Simulation summary

SnNTe (P21/c)
functional: r2SCAN+rVV10
hole density of states mass: 0.55 m_e
effective density of valence states at 300 K: 1e+19 per cm³
distance to the next valence band: 0.80 eV

melilite-type Y$_2$Be$_2$SiO$_7$
functional: r2SCAN
remark: signs depend on the cell's orientation
piezoelectric strain coefficient (d14): 6.0 pC/N
piezoelectric strain coefficient (d36): 3.2 pC/N

Ca$_4$Ta$_2$O$_9$(10$\bar{2}$) surface (P2$_1$/c), 2 O termination above O and, on the other side, CaO termination above Ca$_2$O
functional: r2SCAN
mean surface energy: 1.26 J/m²
filled surface states above valence top: 0.69 eV
mean tensile surface stress averaged over directions: 0.6 N/m

Rb$_3$K$_2$AuP$_2$ (R$\bar{3}$m)
functional: r2SCAN+rVV10 shifted to the HSE06 gap
calculated onset above band gap: 0.47 eV
onset of direct absorption at 10 per μm: 2.49 eV
direct absorption at 589 nm: 0.044 per μm
efficiency of an ideal solar cell 0.5 μm thick by direct absorption: 13.6 %

GeSeS (Pmm2)
functional: r2SCAN+rVV10 shifted to the HSE06 gap
calculated onset above band gap: 0.92 eV
onset of direct absorption at 10 per μm: 3.35 eV
direct absorption at 589 nm: 1.5 per μm
efficiency of an ideal solar cell 0.5 μm thick by direct absorption: 12.3 %

ordered PbGe$_{0.75}$Sn$_{0.25}$ (Cmm2), biaxial ε$_∥$ = +2%, (100) plane
functional: PBEsol
density of states within about 0.2 eV of the Fermi level: 0.323 states/eV per atom
mean in-plane stress, positive in tension: 0.746 GPa

K$_2$Zn(NH$_2$)$_4$ (P$\bar{1}$), mobile holes (h⁺)
functional: r2SCAN + spin-orbit coupling
Seebeck coefficient at 900 K (doping 1e+18 per cm³): 761 μV/K
Seebeck coefficient at 900 K (doping 1e+19 per cm³): 563 μV/K
Seebeck coefficient at 900 K (doping 1e+20 per cm³): 365 μV/K
Seebeck coefficient at 900 K (doping 1e+21 per cm³): 170 μV/K

Ti$_3$MoC$_4$ (R$\bar{3}$m)
functional: r2SCAN
nearest neighbours (Ti–C): 2.16 Å
nearest neighbours (Mo–C): 2.17 Å

A15 Nb$_3$Pt (Pm$\bar{3}$n), Ni-on-Pt substitution, 1 out of 8
functional: HSE06
density of states within about 0.4 eV of the Fermi level: 0.839 states/eV per atom

B19 WIr
functional: HSE06
bulk modulus in HSE06: 375 GPa
shear modulus in HSE06: 204 GPa
Young's modulus in HSE06: 518 GPa

Ca$_4$DyO(BO$_3$)$_3$ (Cm)
functional: r2SCAN
remark: 4f levels left out
gap slope with pressure: 52.9 meV/GPa
calculated gap slope with log volume: -5.84 eV
calculated least direct gap slope with log volume: -5.84 eV
hydrostatic bulk modulus: 110 GPa

Nb$_2$PdCu (P4/mmm)
functional: r2SCAN
bulk modulus: 188 GPa

K$_5$AmO$_5$ (C2/m)
functional: r2SCAN
electrons per atom (filled shells, O 2p): 5.0
band centre from the valence band top (filled shells, O 2p): -1.92 eV

V$_4$W$_2$Al$_3$C$_3$ (C2/c)
functional: r2SCAN
unscreened plasma energy of free electrons: 4.05 eV
least unscreened plasma energy over polarisations: 2.56 eV
lowest plasmon: 22.22 eV
sunlight absorbed by an opaque piece: 48 %
daylight through a 10 nm film: 33 %
width of hyperbolic range: 0.00 eV

MgScPdNi (F$\bar{4}$3m)
functional: SOGGA
density of states within about 0.2 eV of the Fermi level: 0.643 states/eV per atom
mean Fermi velocity: 5.447 10⁵ m/s

AlSb/Al$_{0.125}$Ga$_{0.875}$As$_{0.1875}$Sb$_{0.8125}$, pseudomorphic on AlSb(001)
functional: HSE06 + spin-orbit coupling
electron barrier from the first layer into the second: -0.703 eV
hole barrier from the first layer into the second: -0.419 eV
calculated first layer's gap: 1.543 eV
calculated second layer's gap: 0.421 eV

Sc2ZnN (Cmcm), (001) surface
functional: r2SCAN
work function: 3.52 eV

Zr$_3$CoSi$_2$(100) surface (Pnma), 10.5 Å thick
functional: HSE06
calculated band gap: 0.00 eV

aragonite-type NdBO$_3$
functional: HSE06
remark: 4f levels left out
calculated band gap: 6.38 eV

YInMo$_2$O$_8$ (P$\bar{3}$m1)
functional: HSE06
calculated band gap: 4.01 eV

tetragonal RuFeLa₂As₂O₂ (No. 115)
functional: r2SCAN
field gradient's asymmetry (Ru): 0.00
field gradient Vzz (As): 1.52 ×10²¹ V/m²
field gradient's asymmetry (As): 0.20

hexagonal MnPtGa(10$\bar{1}$1) surface, half a plane of Mn termination above Ga
functional: r2SCAN
work function: 4.34 eV

rhabdophane-type SmPO$_4$ (P6$_4$22)
functional: r2SCAN
strongest Raman line: 1002 cm-1
strongest Raman line percent of area: 27
strongest Raman line efficiency: 43 ×10⁻⁹ per cm per sr
total Raman efficiency: 160 ×10⁻⁹ per cm per sr
mean electronic permittivity: 2.78

cubic GeTe
functional: HSE06
calculated least direct gap: 0.42 eV

Sn3Ge4Si (R3m)
functional: HSE06
calculated band gap: 0.00 eV

Li$_3$YSc$_2$S$_3$Te$_3$ (P31m), (10$\bar{1}$0) biaxial strain, ε$_∥$ = +1.6%, ε$_⊥$ = 0
functional: PET-OMAD-S (machine-learned potential)
lowest optical phonon at the zone centre (negative if imaginary): 60.72 cm⁻¹

Li$_4$MgGa (P6/mmm)
functional: r2SCAN
volume: 17.1 Å³/atom

Ca$_3$Zr$_3$WN$_8$ (R$\bar{3}$m)
functional: r2SCAN
bulk over shear modulus: 1.37
longitudinal sound speed: 7.65 km/s
transverse sound speed: 4.65 km/s
mean sound speed: 5.14 km/s
Debye temperature: 641 K
minimum lattice thermal conductivity: 1.7 W/(m K)

Ag$_2$MgSiSe$_3$S (Cm)
functional: r2SCAN
electron density of states mass: 0.20 m_e
effective density of conduction states at 300 K: 2.2e+18 per cm³
distance to the next conduction band: 1.40 eV
hole mass: 1.1 m_e
hole density of states mass: 1.7 m_e
effective density of valence states at 300 K: 5.8e+19 per cm³

Ca$_2$LaAg$_3$ (Cmmm)
functional: r2SCAN
permittivity at 633 nm (ε1): -4.6
permittivity at 633 nm (ε2): 7.6

Bi$_3$OTe$_3$ (P6$_3$/m)
functional: r2SCAN+rVV10
states at Fermi level with spin-orbit coupling: 0.25 per eV per atom

Ce$_4$RhBr$_5$ (C2/m)
functional: r2SCAN+U
electrons per atom (filled shells, Ce 5d): 1.9
band centre from the Fermi level (filled shells, Ce 5d): -2.79 eV
electrons per atom (filled shells, Ce 4f): 1.2
band centre from the Fermi level (filled shells, Ce 4f): -1.18 eV
electrons per atom (filled shells, Rh 4d): 8.3
band centre from the Fermi level (filled shells, Rh 4d): -2.77 eV